DFT results

SnPbSb2O4ICl in Amm2, 1 + 1 superlattice by HSE06 => average distance from Sn to its 4 nearest neighbors 2.350 angstrom